Q: What does r²SCAN give for SrZn2Al2Ge2 (R-3m)?
A: The cell volume V (hexagonal axes, Z = 3) is 422.5 Å³ and the volume per atom is 20.12 Å³.

Task: estimate the r2SCAN+rVV10 result for orthorhombic RbCeZnTe3 (Cmcm, No. 63).
Answer: unit-cell volume (Z = 4) 856.3 Å³

Q: What does r²SCAN give for trigonal InScMo2O8 (P-3m1, No. 164)?
A: The volume of the unit cell (12 atoms) is 213.8 Å³.

Task: estimate the PBEsol result for monoclinic Cu2HgGeSTe3 (Cm, No. 8).
Answer: cell volume V (Z = 2) 411.1 Å³ and volume per atom 25.69 Å³

Task: estimate the r²SCAN result for Ti2NbIr (P42/mmc).
Answer: conventional cell volume 128.7 Å³ and number of atoms in the cell 8

Task: estimate the PBEsol result for rhombohedral CuBr3 (R-3m, No. 166).
Answer: volume of the unit cell (hexagonal axes) 303.3 Å³, number of formula units Z 3 and volume per atom 25.27 Å³

Q: What does r²SCAN give for tetragonal Zr6Co4AgAu (I4/mmm, No. 139)?
A: The volume of the conventional unit cell (24 atoms) is 412.0 Å³.

Task: estimate the r²SCAN result for Lu2Tl (P63/mmc).
Answer: cell volume 155.9 Å³ and number of formula units Z 2

Q: What does r²SCAN give for monoclinic LaZnC (C2/m, No. 12)?
A: The cell volume is 244.2 Å³, the number of formula units Z is 4 and the volume per atom is 20.35 Å³.

Q: What does PET-OMat-S (machine-learned potential) give for trigonal HfZrCr4N6 (P3m1, No. 156)?
A: The conventional cell volume is 118.6 Å³, the number of formula units Z is 1 and the volume per atom is 9.884 Å³.

Task: estimate the r²SCAN result for CsZnTlF4 (I4mm).
Answer: unit-cell volume 255.3 Å³, number of atoms in the cell 14 and volume per atom 18.24 Å³

Task: estimate the r²SCAN result for rhombohedral CuPN2 (R-3m, No. 166).
Answer: volume of the unit cell (hexagonal axes) 107.4 Å³ and number of formula units Z 3

Q: What does PBEsol give for orthorhombic Mg2Ir2Al (Immm, No. 71)?
A: The cell volume V (Z = 2) is 167.0 Å³ and the volume per atom is 16.70 Å³.

Task: estimate the PET-OMat-S (machine-learned potential) result for cubic AuGaAl (F-43m, No. 216).
Answer: conventional cell volume 228.4 Å³ and number of atoms in the cell 12

Task: estimate the r²SCAN result for tetragonal Ga2Sn4BiAs (I-4, No. 82).
Answer: volume of the conventional unit cell (16 atoms) 503.2 Å³ and volume per atom 31.45 Å³

Q: What does PET-MAD-S 1.6 (machine-learned potential) give for tetragonal TiW3 (P4/nmm, No. 129)?
A: The unit cell volume (8 atoms) is 129.9 Å³.